WTeO6 in R-3
functional: r2SCAN+D4
volume of the conventional unit cell (hexagonal axes, Z = 3): 287.3 Å³

Sn2Ge5Si in P3m1
functional: optPBE-vdW
volume of the conventional unit cell: 213.6 Å³
number of formula units Z: 1

Ba2TbSbO6 in Fm-3m
functional: r²SCAN
volume of the conventional unit cell (Z = 4): 605.2 Å³
volume per atom: 15.13 Å³

Re4Al11 in P-1
functional: r2SCAN+rVV10
volume of the conventional unit cell: 224.7 Å³
number of formula units Z: 1

MoNb4Ge3 in I4/mcm
functional: r²SCAN
volume of the conventional unit cell: 521.6 Å³
number of formula units Z: 4

WV9 in P21/m
functional: r²SCAN
volume of the conventional unit cell (20 atoms): 270.1 Å³

Mn4Pd3Pt2Fe3 in P2/m
functional: GGA-PBEsol
remark: not the ground state
volume of the conventional unit cell: 161.8 Å³
number of formula units Z: 1

Pd in Cmcm
functional: EAM (force field)
volume of the conventional unit cell (8 atoms): 118.2 Å³

AuCaBa6 in I4/mmm
functional: PET-MAD-S 1.6 (machine-learned potential)
volume of the conventional unit cell (Z = 2): 807.5 Å³

Co4FeCr3 in P2/m
functional: MEAM (force field)
volume of the conventional unit cell (Z = 2): 181.6 Å³

Nb3YbO6 in P6322
functional: r²SCAN
volume of the conventional unit cell (20 atoms): 256.4 Å³
volume per atom: 12.82 Å³

AuPt in Pm-3m
functional: HSE
volume of the conventional unit cell: 32.66 Å³
number of atoms in the cell: 2
volume per atom: 16.33 Å³